First-principles data

ScCo12B6 [R-3m]; r²SCAN; absolute value of the nuclear quadrupole coupling constant of boron 0.784 MHz; highest zero-field quadrupole resonance frequency of the B nuclei 0.421 MHz
SrNbV2O8 [P-3m1]; r2SCAN+U; absolute value of the nuclear quadrupole coupling constant of niobium 16.2 MHz; highest zero-field quadrupole resonance frequency of the Nb nuclei 2.69 MHz; EFG V_zz (V) -0.29 ×10²¹ V/m²; EFG asymmetry parameter η at the V site 0.00; absolute value of the nuclear quadrupole coupling constant of vanadium 0.371 MHz; highest zero-field quadrupole resonance frequency of the V nuclei 0.079 MHz
BaIn3 [P63/mmc]; r²SCAN; absolute value of the nuclear quadrupole coupling constant of indium 18.4 MHz; highest zero-field quadrupole resonance frequency of the In nuclei 2.85 MHz
Zr2Cu2Zn15 [R-3m]; r²SCAN; absolute value of the nuclear quadrupole coupling constant of copper 12.0 MHz; highest zero-field quadrupole resonance frequency of the Cu nuclei 5.99 MHz
Y5In3Al [P63/mcm]; r²SCAN; absolute value of the nuclear quadrupole coupling constant of aluminum 0.293 MHz; highest zero-field quadrupole resonance frequency of the Al nuclei 0.088 MHz
SrAu2GaAl [P4/nmm]; r²SCAN; absolute value of the nuclear quadrupole coupling constant of aluminum 2.01 MHz; highest zero-field quadrupole resonance frequency of the Al nuclei 0.604 MHz
SrPdZn2Ga [Imm2]; r²SCAN; absolute value of the nuclear quadrupole coupling constant of palladium 105 MHz; highest zero-field quadrupole resonance frequency of the Pd nuclei 31.4 MHz; EFG V_zz (Ga) 2.16 ×10²¹ V/m²; EFG asymmetry parameter η at the Ga site 0.16; absolute value of the nuclear quadrupole coupling constant of gallium 8.94 MHz; highest zero-field quadrupole resonance frequency of the Ga nuclei 4.49 MHz
NaAlTeS [Cc]; r2SCAN+rVV10; absolute value of the nuclear quadrupole coupling constant of aluminum 5.78 MHz; highest zero-field quadrupole resonance frequency of the Al nuclei 1.72 MHz; EFG V_zz (Te) 23.8 ×10²¹ V/m²; EFG asymmetry parameter η at the Te site 0.88; EFG V_zz (S) 6.05 ×10²¹ V/m²; EFG asymmetry parameter η at the S site 0.87
Hf3Au2Al [Fd-3m]; r²SCAN; absolute value of the nuclear quadrupole coupling constant of aluminum 1.43 MHz; highest zero-field quadrupole resonance frequency of the Al nuclei 0.429 MHz
BaCa2Rh [Cmcm]; r²SCAN; absolute value of the nuclear quadrupole coupling constant of calcium 1.59 MHz; highest zero-field quadrupole resonance frequency of the Ca nuclei 0.341 MHz; EFG V_zz (Rh) -5.07 ×10²¹ V/m²; EFG asymmetry parameter η at the Rh site 0.41
NaHf2VF11 [C2/m]; r2SCAN+U; absolute value of the nuclear quadrupole coupling constant of hafnium 1351 MHz; highest zero-field quadrupole resonance frequency of the Hf nuclei 268 MHz; EFG V_zz (V) 0.42 ×10²¹ V/m²; EFG asymmetry parameter η at the V site 0.20; absolute value of the nuclear quadrupole coupling constant of vanadium 0.530 MHz; highest zero-field quadrupole resonance frequency of the V nuclei 0.113 MHz
Mn4GaGe3 [R3]; r²SCAN; absolute value of the nuclear quadrupole coupling constant of germanium 39.3 MHz; highest zero-field quadrupole resonance frequency of the Ge nuclei 6.55 MHz
Ca2AlGeP [P21/m]; r²SCAN; absolute value of the nuclear quadrupole coupling constant of germanium 11.6 MHz; highest zero-field quadrupole resonance frequency of the Ge nuclei 1.85 MHz; EFG V_zz (P) 4.57 ×10²¹ V/m²; EFG asymmetry parameter η at the P site 0.72
RbMgAlH6 [Imma]; r²SCAN; absolute value of the nuclear quadrupole coupling constant of magnesium 5.28 MHz; highest zero-field quadrupole resonance frequency of the Mg nuclei 1.54 MHz; EFG V_zz (Al) 1.56 ×10²¹ V/m²; EFG asymmetry parameter η at the Al site 0.02; absolute value of the nuclear quadrupole coupling constant of aluminum 5.54 MHz; highest zero-field quadrupole resonance frequency of the Al nuclei 1.66 MHz
Yb2CoRuO6 [P-1]; r2SCAN+U; absolute value of the nuclear quadrupole coupling constant of ruthenium 27.5 MHz; highest zero-field quadrupole resonance frequency of the Ru nuclei 7.39 MHz
SrMg2MoN4 [Pmn21]; r²SCAN; absolute value of the nuclear quadrupole coupling constant of magnesium 4.57 MHz; highest zero-field quadrupole resonance frequency of the Mg nuclei 1.37 MHz; EFG V_zz (Mo) -6.16 ×10²¹ V/m²; EFG asymmetry parameter η at the Mo site 0.40; absolute value of the nuclear quadrupole coupling constant of molybdenum 3.28 MHz; highest zero-field quadrupole resonance frequency of the Mo nuclei 0.954 MHz